{"formula": "RbKCa2As2", "sg": "P4mm", "xc": "PET-OMat-S (machine-learned potential)", "unit cell volume [Å³]": 209.8, "number of atoms in the cell": 6}
{"formula": "Li2NbSbO6", "sg": "R3", "xc": "PBE", "unit cell volume (hexagonal axes) [Å³]": 321.6, "number of atoms in the cell": 30}
{"formula": "Sr5Ta4O15", "sg": "P-3m1", "xc": "HSE06", "unit cell volume (24 atoms) [Å³]": 321.0}
{"formula": "K5NaBr6", "sg": "C2/m", "xc": "r²SCAN+rVV10", "unit cell volume (Z = 2) [Å³]": 800.9}
{"formula": "YbAl2ThO6", "sg": "Pmn21", "xc": "r2SCAN", "unit cell volume [Å³]": 210.8, "number of atoms in the cell": 20}
{"formula": "AgTaNbMo3", "sg": "Cmm2", "xc": "PBEsol", "unit cell volume (Z = 2) [Å³]": 194.6}
{"formula": "In4Se3S", "sg": "Pm", "xc": "HSE06+D3", "unit cell volume [Å³]": 469.4, "number of atoms in the cell": 16, "volume per atom [Å³]": 29.33}
{"formula": "Cs2PdTe2", "sg": "Immm", "xc": "PBEsol", "unit cell volume (Z = 2) [Å³]": 370.5, "volume per atom [Å³]": 37.05}